## C16H12N8Zn (#15)
r2SCAN+rVV10 results
volume: 11 Å³/atom